| Crystal | Space group | Functional | Unit cell volume (Z = 2) [Å³] |
|---|---|---|---|
| HfBaSe3 | Amm2 | DFT-r2SCAN | 283.6 |